Simulation summary

- NiSb(PO₄)₂ (P2₁/m, no. 11): r2SCAN+U shifted to the HSE06 gap direct-transition absorption onset at α = 10 × 10⁴ cm⁻¹ 1.11 eV, η_max of an ideal 0.5 μm thick solar cell (direct transitions only) 24.6 %
- HgCdCl₄ (C2/m, no. 12): DFT-HSE06 calculated Eg 3.6 eV